r2SCAN+rVV10 gives ordered Mg$_{0.25}$Cd$_{0.25}$Zn$_{0.5}$Se (R3m, #160) a crystallographic density D$_{x}$ of 4.89 g/cm3, an energy relative to the most stable decomposition products of 31 meV/atom and a cohesive energy of 3.10 eV per atom.

r2SCAN+rVV10 predicts that non-crystalline Al$_{0.6}$Ba$_{0.4}$O$_{1.3}$ (remark: a learned potential made the glass) has a mass density ρ$_{m}$ of 4.17 g/cm3.